{"compound": "Sr2PtGa2", "space_group": "C2/m", "method": "DFT (r2SCAN)", "resistivity times mean free path along worst axis [×10⁻¹⁶ Ω m²]": 54.1}
{"compound": "ScTiCu4ZnGa", "space_group": "P4/mmm", "method": "DFT (r2SCAN)", "nearest neighbours (Cu–Zn) [Å]": 2.56, "nearest neighbours (Ti–Cu) [Å]": 2.56, "nearest neighbours (Cu–Ga) [Å]": 2.67, "nearest neighbours (Sc–Cu) [Å]": 2.67}